r2SCAN+rVV10 gives the thallium manganese telluride Tl2MnTe2 (#72) an E above hull of 15 meV per atom, a cohesive energy per atom of 3.06 eV/atom, a density ρ of 7.19 g/cm^3 and a DFT+SOC formation energy of -0.369 eV/atom.